Simulation summary

We ran r²SCAN on LaIr₂P₂ in I4/mmm, #139 and found that its interband imaginary permittivity ε″ at 0.5 eV is 26, its interband imaginary permittivity ε″ at 0.75 eV is 26, its interband imaginary permittivity ε″ at 1 eV is 21, its interband imaginary permittivity ε″ at 1.25 eV is 21, its interband imaginary permittivity ε″ at 1.5 eV is 16 and its interband imaginary permittivity ε″ at 2 eV is 13.
We ran r2SCAN+rVV10 on Rb₂TiCl₅F in I4mm, #107 and found that its Ti quadrupolar coupling constant CQ (absolute value) is 27.9 MHz, its maximum titanium nuclear quadrupole resonance (NQR) frequency is 5.98 MHz, its main component Vzz of the EFG tensor at F is 3.38 ×10²¹ V/m² and its F-site field-gradient asymmetry parameter is 0.00.
We ran GGA-PBEsol on Nb₂MoO₆ in P3, #143 and found that its formation energy is -2.38 eV/atom.
When CaPbTi2O6 in Amm2 is calculated with r²SCAN, the main component Vzz of the EFG tensor at Ca is 2.12 ×10²¹ V/m², the Ca-site field-gradient asymmetry parameter is 0.33, the Ca quadrupolar coupling constant CQ (absolute value) is 2.10 MHz, the maximum calcium nuclear quadrupole resonance (NQR) frequency is 0.444 MHz, the main component Vzz of the EFG tensor at Pb is -17.8 ×10²¹ V/m² and the Pb-site field-gradient asymmetry parameter is 0.94.
We ran PET-OMat-S (machine-learned potential) on LiRh2Sn in Fm-3m and found that its wavenumber of the lowest-lying optical phonon at the Brillouin zone centre (negative if imaginary) is 171.7 cm-1.
When RbScO2 in R-3m is calculated with r²SCAN, the largest ωLO among the polar modes is 601 cm-1.
When Ca₂ScTaO₆ in I4/m, #87 is calculated with r²SCAN, the wavenumber of the lowest-lying optical phonon at the Brillouin zone centre (negative if imaginary) is -151.8 cm-1, the one-third of the trace of the high-frequency dielectric tensor is 4.322, the n∞ (orientational average) is 2.079 and the birefringence Δn (ne − no) is 0.032.
We ran r2SCAN with HSE06 band edges on a HfSi/Ga₂AsSb(001) stack (remark: this method failed a lab check: a barrier's change between two contacts on one III–V crystal; this method failed a lab check: a barrier's change between two nitrides or other such compounds on Si or Ge) and found that its Ec − EF at the interface is 0.10 eV and its EF − Ev at the interface is 0.31 eV.
When La₂SiAs in Cmcm, #63 is calculated with r²SCAN, the shear modulus of elasticity is 38 GPa and the Young's modulus E is 95 GPa.
When Ba2B2O5 in Immm is calculated with HSE, the theoretical band gap Eg is 4.55 eV.
When K2TlGaO4 in I-4 is calculated with HSE, the theoretical band gap Eg is 2.80 eV.
We ran r²SCAN on BaLaPt₈B₂ in P6/mmm, #191 and found that its cell volume per atom is 17.0 Å³ per atom.
When GdHf₆NbO₁₆ in P1, #1 is calculated with r²SCAN, the shear modulus of elasticity is 84 GPa and the Young's modulus E is 214 GPa.
We ran r2SCAN+rVV10 on Y₂NiTe in R3m, #160 and found that its reflectance trough wavelength is 520 nm and its dip reflectance is 33 %.
We ran HISS on Ca₂Ir₃Si in R-3m, #166 (remark: without LO-TO splitting) and found that its highest phonon wavenumber at q = 0 (without LO–TO splitting) is 299 cm-1.
We ran r²SCAN on Lu₄Zr₃O₁₂ in P-1, #2 and found that its elastic stiffness C44 is 94.9 GPa, its elastic stiffness C55 is 93.2 GPa, its elastic stiffness C66 is 96.0 GPa, its elastic stiffness C14 is -11.2 GPa, its elastic stiffness C15 is -0.5 GPa and its elastic stiffness C16 is 4.0 GPa.
We ran r²SCAN on Ca2InSnN in P4/mmm and found that its partial DOS of Ca 3d states at EF per eV and Ca atom is 0.16, its partial DOS of In 5s states at EF per eV and In atom is 0.073, its partial DOS of In 5p states at EF per eV and In atom is 0.095, its partial DOS of Sn 5s states at EF per eV and Sn atom is 0.009, its partial DOS of Sn 5p states at EF per eV and Sn atom is 0.78 and its partial DOS of N 2p states at EF per eV and N atom is 0.17.
We ran DD-RSH-CAM on Se on Mo's site in 2H-MoSe2 in P63/mmc (remark: further charges may be stable) and found that its ZPL energy for hole capture by the -1 charge state is 0.70 eV, its relaxation energy E_rel (hole capture, initial charge -1) is 0.04 eV, its luminescence peak if a centre of charge -1 captures a hole radiatively is 0.66 eV and its emission FWHM at 300 K for hole capture in charge state -1 is 0.11 eV.
When Cu₂Mg₇O₉ in P-1, #2 is calculated with r2SCAN shifted to the HSE06 gap, the zero-frequency electronic refractive index is 1.82, the electronic dielectric constant is 3.33, the refractive index at 589 nm is 1.87, the long-wavelength birefringence is 0.208, the 589 nm birefringence is 0.260 and the Abbe number is 23.
When LaCu₆Ga₆ in Immm, #71 is calculated with r²SCAN, the occupation n_5d per La atom is 2.7, the centroid of the occupied La 5d PDOS (EF = 0) is -2.78 eV, the occupation n_4f per La atom is 0.2, the centroid of the occupied La 4f PDOS (EF = 0) is -2.21 eV, the occupation n_3d per Cu atom is 9.7 and the centroid of the occupied Cu 3d PDOS (EF = 0) is -3.44 eV.
We ran r2SCAN+rVV10 on La4As3Te in Pmmm and found that its interband imaginary permittivity ε″ at 3 eV is 7.7 and its interband imaginary permittivity ε″ at 5 eV is 8.5.
When KGaGeTe₃ in Cmcm, #63 is calculated with r2SCAN+rVV10, the DOS(EF) (with SOC) is 0.02 per eV per atom.
When Rb₈Au₃OBr₃ in R-3m, #166 is calculated with r2SCAN+rVV10, the cell volume per atom is 41.4 Å³ per atom.
When VMoIrAu in Pmmm, #47 is calculated with HSEsol, the wavenumber of the lowest-lying optical phonon at the Brillouin zone centre (negative if imaginary) is 73.54 cm-1.